the barium lanthanum selenide BaLa<sub>3</sub>Se<sub>4</sub> [Cmmm] was studied in r2SCAN+rVV10, where its plasma frequency equals 4.09 eV, its root-mean-square Fermi velocity equals 6.19 ×10⁵ m/s, its λ × ρ<sub>0</sub> equals 19.2 ×10⁻¹⁶ Ω m², its minimum plasma energy ħω_p equals 3.97 eV, its maximum Drude plasma frequency equals 4.17 eV and its ρλ product along the best axis equals 18.3 ×10⁻¹⁶ Ω m².

Mg2Ag3Zn [Cmmm] was studied in r2SCAN, where its plasma frequency equals 7.27 eV, its root-mean-square Fermi velocity equals 12.3 ×10⁵ m/s, its λ × ρ<sub>0</sub> equals 11.9 ×10⁻¹⁶ Ω m², its minimum plasma energy ħω_p equals 6.60 eV, its maximum Drude plasma frequency equals 7.89 eV and its ρλ product along the best axis equals 10.3 ×10⁻¹⁶ Ω m².

LaY2Ir2PtZn3 [Amm2] was studied in r2SCAN, where its plasma frequency equals 3.41 eV, its root-mean-square Fermi velocity equals 4.19 ×10⁵ m/s, its λ × ρ<sub>0</sub> equals 19.1 ×10⁻¹⁶ Ω m², its minimum plasma energy ħω_p equals 2.93 eV, its maximum Drude plasma frequency equals 4.14 eV and its ρλ product along the best axis equals 12.6 ×10⁻¹⁶ Ω m².

Within r2SCAN, YPtAuGa<sub>2</sub> intermetallic [P4/nmm] is found to have a plasma frequency of 5.16 eV, a root-mean-square Fermi velocity of 6.61 ×10⁵ m/s, a λ × ρ<sub>0</sub> of 12.8 ×10⁻¹⁶ Ω m², a minimum plasma energy ħω_p of 3.27 eV, a maximum Drude plasma frequency of 5.88 eV and a ρλ product along the best axis of 9.89 ×10⁻¹⁶ Ω m².

Within r2SCAN, C<sub>2</sub>SeZr<sub>4</sub> [R-3m] is found to have a plasma frequency of 2.14 eV, a root-mean-square Fermi velocity of 2.96 ×10⁵ m/s, a λ × ρ<sub>0</sub> of 37.3 ×10⁻¹⁶ Ω m², a minimum plasma energy ħω_p of 0.93 eV, a maximum Drude plasma frequency of 2.54 eV and a ρλ product along the best axis of 27.3 ×10⁻¹⁶ Ω m².

LaY<sub>2</sub>Sn intermetallic [Cmcm] was studied in r2SCAN, where its plasma frequency equals 1.80 eV, its root-mean-square Fermi velocity equals 2.29 ×10⁵ m/s, its λ × ρ<sub>0</sub> equals 37.8 ×10⁻¹⁶ Ω m², its minimum plasma energy ħω_p equals 1.48 eV, its maximum Drude plasma frequency equals 1.96 eV and its ρλ product along the best axis equals 31.0 ×10⁻¹⁶ Ω m².

Within r2SCAN, Ba<sub>2</sub>Au<sub>7</sub>Zn<sub>12</sub> intermetallic [P-6] is found to have a plasma frequency of 4.12 eV, a root-mean-square Fermi velocity of 6.88 ×10⁵ m/s, a λ × ρ<sub>0</sub> of 21.7 ×10⁻¹⁶ Ω m², a minimum plasma energy ħω_p of 3.08 eV, a maximum Drude plasma frequency of 5.66 eV and a ρλ product along the best axis of 11.8 ×10⁻¹⁶ Ω m².

NbFeCoZn [F-43m] was studied in r2SCAN, where its plasma frequency equals 2.44 eV, its root-mean-square Fermi velocity equals 2.59 ×10⁵ m/s and its λ × ρ<sub>0</sub> equals 23.2 ×10⁻¹⁶ Ω m².